Computed values

La5Co2Te2 (space group Cmcm) by r2SCAN+rVV10 → mean Bader atomic volume of lanthanum 27.3 Å3, mean Bader atomic volume of cobalt 22.4 Å3, mean Bader atomic volume of tellurium 39.5 Å3
Y4AsTe2S (space group P2/m) by r2SCAN+rVV10 → mean Bader atomic volume of yttrium 16.3 Å3, mean Bader atomic volume of arsenic 33.1 Å3, mean Bader atomic volume of tellurium 39.4 Å3, mean Bader atomic volume of sulfur 28.6 Å3
La2Pd2GeBi (space group P-6m2) by r²SCAN → mean Bader atomic volume of lanthanum 23.1 Å3, mean Bader atomic volume of palladium 24.3 Å3, mean Bader atomic volume of germanium 25.5 Å3, mean Bader atomic volume of bismuth 31.0 Å3
MgGeP2 (space group I-42d) by r²SCAN → mean Bader atomic volume of magnesium 6.8 Å3, mean Bader atomic volume of germanium 16.8 Å3, mean Bader atomic volume of phosphorus 32.3 Å3